Calculated properties

Ac(OH)Br2 (P21/m, #11)
functional: r2SCAN+rVV10
nearest neighbours (O–H): 0.97 Å
nearest neighbours (H–Br): 2.37 Å
nearest neighbours (Ac–O): 2.42 Å
nearest neighbours (O–Br): 3.21 Å

Li3Sm2YTe6 (lithium samarium yttrium telluride) (C2/m, #12)
functional: r2SCAN+rVV10
nearest neighbours (Li–Te): 3.03 Å
nearest neighbours (Y–Te): 3.08 Å
nearest neighbours (Sm–Te): 3.12 Å

Tb7CoI12 (terbium cobalt iodide) (R-3, #148)
functional: r2SCAN+rVV10
nearest neighbours (Tb–Co): 2.60 Å
nearest neighbours (Tb–I): 3.03 Å

B2 ScPt (Pm-3m, #221)
functional: r2SCAN meta-GGA
nearest neighbours (Sc–Pt): 2.84 Å

Tl3Pb2TaS6 (thallium lead tantalum sulfide) (C2/m, #12)
functional: r2SCAN+rVV10
nearest neighbours (Ta–S): 2.47 Å
nearest neighbours (Pb–S): 2.89 Å
nearest neighbours (Tl–S): 3.05 Å

C16H17NO5S (P-1)
functional: r2SCAN+rVV10
nearest neighbours (C–H): 1.08 Å
nearest neighbours (C–N): 1.16 Å
nearest neighbours (C–O): 1.21 Å
nearest neighbours (C–C): 1.34 Å
nearest neighbours (O–S): 1.48 Å

CsMg2Hg2As3 (cesium magnesium mercury arsenide) (P-4m2, #115)
functional: r2SCAN+rVV10
nearest neighbours (Hg–As): 2.63 Å
nearest neighbours (Mg–As): 2.70 Å
nearest neighbours (Cs–As): 3.82 Å

Ag3AuCl8 (silver gold chloride) (C2/m, #12)
functional: r2SCAN+rVV10
nearest neighbours (Au–Cl): 2.30 Å
nearest neighbours (Ag–Cl): 2.48 Å

Cu4Si (copper silicide) (Imma, #74)
functional: r2SCAN meta-GGA
nearest neighbours (Cu–Cu): 2.36 Å
nearest neighbours (Cu–Si): 2.47 Å

Ce4RuAt5 (C2/m, #12)
functional: r2SCAN+rVV10
nearest neighbours (Ce–Ru): 2.65 Å
nearest neighbours (Ce–At): 3.34 Å

Ba3LaO4 (barium lanthanum oxide) (C2/m, #12)
functional: r2SCAN meta-GGA
nearest neighbours (La–O): 2.50 Å
nearest neighbours (Ba–O): 2.69 Å

CsRb2SrCl5 (cesium rubidium strontium chloride) (Immm, #71)
functional: r2SCAN+rVV10
nearest neighbours (Sr–Cl): 2.73 Å
nearest neighbours (Rb–Cl): 3.19 Å
nearest neighbours (Cs–Cl): 3.85 Å

YFeNi2 (R-3m)
functional: r2SCAN meta-GGA
nearest neighbours (Fe–Ni): 2.43 Å
nearest neighbours (Y–Ni): 2.88 Å
nearest neighbours (Y–Fe): 2.94 Å

Ba2Ag5Zn4 (C2/m)
functional: r2SCAN meta-GGA
nearest neighbours (Zn–Zn): 2.45 Å
nearest neighbours (Ag–Zn): 2.62 Å
nearest neighbours (Ba–Zn): 3.41 Å

Cu3SbS4 (P-43m, #215)
functional: r2SCAN meta-GGA
nearest neighbours (Cu–S): 2.29 Å
nearest neighbours (Sb–S): 2.45 Å

TaVPd4 intermetallic (Pmmm, #47)
functional: r2SCAN meta-GGA
nearest neighbours (Pd–Pd): 2.70 Å
nearest neighbours (V–Pd): 2.74 Å
nearest neighbours (Ta–Pd): 2.76 Å